Crystal, Space group, Method, Result
orthorhombic intermetallic CoPt₆Ni₅, "Immm, no. 71", DFT-r2SCAN, unit-cell volume (Z = 2) 316.6 Å³; volume per atom 13.19 Å³
2H-GaSb, -, DFT-PBE, unit-cell volume 119.9 Å³; number of atoms in the cell 4
VTi3Si4, Pmmm, r2SCAN+D3(BJ), unit-cell volume 109.4 Å³; number of formula units Z 1
monoclinic Au₄K₄S₃Se, "Pm, no. 6", DFT-r2SCAN, unit-cell volume (12 atoms) 379.5 Å³
cubic barium silicide Ba₂Si, "Fm3̄m, no. 225", DFT-PBE, unit-cell volume (Z = 4) 513.3 Å³; volume per atom 42.78 Å³
cubic perovskite GeO₃Ti, -, DFT-HSE06, unit-cell volume (Z = 1) 56.66 Å³; volume per atom 11.33 Å³
Ba3GeS5, Pnma, RPBE, unit-cell volume 1079 Å³; number of formula units Z 4; volume per atom 29.97 Å³
monoclinic platinum nickel germanide PtNi₃Ge₄, "Pm, no. 6", DFT-PBEsol, unit-cell volume (8 atoms) 111.3 Å³
tetragonal K₂Na₂OSe, "P4mm, no. 99", DFT-HSE06, unit-cell volume (Z = 1) 135.7 Å³
orthorhombic intermetallic La₂Pt₃Ga₅, "Ibam, no. 72", DFT-r2SCAN, unit-cell volume 777.6 Å³; number of atoms in the cell 40
rhombohedral BiSbSc₂, "R3̄m, no. 166", DFT-HSE06, "unit-cell volume (hexagonal axes, 12 atoms) 312.9 Å³"
Ba2CuPtGe6, Amm2, DFT-r2SCAN, unit-cell volume (20 atoms) 429.0 Å³
monoclinic scandium indium nitride Sc₄InN₅, "C2/m, no. 12", SevenNet-l3i5+D3(BJ) (machine-learned potential), unit-cell volume 230.4 Å³; number of formula units Z 2; volume per atom 11.52 Å³
orthorhombic BSb₂TiZr₅, "Amm2, no. 38", DFT-PBEsol, unit-cell volume 349.1 Å³; number of formula units Z 2
monoclinic zinc zirconium fluoride Zn₂ZrF₈, "C2/m, no. 12", DFT-r2SCAN, unit-cell volume (22 atoms) 279.1 Å³
cubic molybdenum arsenide Mo₃As, "Pm3̄n, no. 223", DFT-PBEsol, unit-cell volume (8 atoms) 118.3 Å³